{"compound": "GdBi4O8", "space_group": "Cm", "method": "r2SCAN", "mean Bader basin volume (Gd) [Å³]": 14.9, "mean Bader basin volume (Bi) [Å³]": 19.4, "mean Bader basin volume (O) [Å³]": 15.0}
{"compound": "BaYAu", "space_group": "P4/nmm, tetragonal", "method": "r2SCAN", "mean Bader basin volume (Ba) [Å³]": 34.8, "mean Bader basin volume (Y) [Å³]": 19.5, "mean Bader basin volume (Au) [Å³]": 47.2}
{"compound": "Ca₂CuBe₂P₃", "space_group": "P6₃/mmc, hexagonal", "method": "r2SCAN", "mean Bader basin volume (Ca) [Å³]": 13.0, "mean Bader basin volume (Cu) [Å³]": 15.2, "mean Bader basin volume (Be) [Å³]": 2.7, "mean Bader basin volume (P) [Å³]": 30.0}
{"compound": "Y₂Pt₃AlSi₄", "space_group": "P4̄m2, tetragonal", "method": "r2SCAN", "mean Bader basin volume (Y) [Å³]": 14.8, "mean Bader basin volume (Pt) [Å³]": 25.3, "mean Bader basin volume (Al) [Å³]": 7.0, "mean Bader basin volume (Si) [Å³]": 14.7}
{"compound": "K₃Ca₂PdO₆", "space_group": "C2/m, monoclinic", "method": "r2SCAN", "mean Bader basin volume (K) [Å³]": 17.7, "mean Bader basin volume (Ca) [Å³]": 11.7, "mean Bader basin volume (Pd) [Å³]": 11.3, "mean Bader basin volume (O) [Å³]": 14.7}
{"compound": "Ba₂SrZn", "space_group": "P4mm, tetragonal", "method": "r2SCAN", "mean Bader basin volume (Ba) [Å³]": 52.2, "mean Bader basin volume (Sr) [Å³]": 34.8, "mean Bader basin volume (Zn) [Å³]": 47.0}
{"compound": "CaRh6SbAs3", "space_group": "P-6m2", "method": "r2SCAN", "mean Bader basin volume (Ca) [Å³]": 12.6, "mean Bader basin volume (Rh) [Å³]": 16.8, "mean Bader basin volume (Sb) [Å³]": 15.2, "mean Bader basin volume (As) [Å³]": 16.6}
{"compound": "Ti4Co7Sn6", "space_group": "R-3m", "method": "r2SCAN", "mean Bader basin volume (Ti) [Å³]": 11.3, "mean Bader basin volume (Co) [Å³]": 14.5, "mean Bader basin volume (Sn) [Å³]": 20.9}
{"compound": "Sc₂Rh₅SiB₂", "space_group": "P4/mbm, tetragonal", "method": "r2SCAN", "mean Bader basin volume (Sc) [Å³]": 9.6, "mean Bader basin volume (Rh) [Å³]": 16.4, "mean Bader basin volume (Si) [Å³]": 12.2, "mean Bader basin volume (B) [Å³]": 7.7}
{"compound": "ScRuGa₃", "space_group": "Pm3̄m, cubic", "method": "r2SCAN", "mean Bader basin volume (Sc) [Å³]": 11.0, "mean Bader basin volume (Ru) [Å³]": 19.6, "mean Bader basin volume (Ga) [Å³]": 16.5}
{"compound": "C21H15FO2", "space_group": "P21", "method": "r2SCAN+rVV10", "mean Bader basin volume (C) [Å³]": 10.5, "mean Bader basin volume (H) [Å³]": 6.5, "mean Bader basin volume (O) [Å³]": 14.5, "mean Bader basin volume (F) [Å³]": 15.7}
{"compound": "TlBe2NpCl8", "space_group": "R-3", "method": "r2SCAN+U", "mean Bader basin volume (Tl) [Å³]": 33.1, "mean Bader basin volume (Be) [Å³]": 1.8, "mean Bader basin volume (Np) [Å³]": 21.3, "mean Bader basin volume (Cl) [Å³]": 31.0}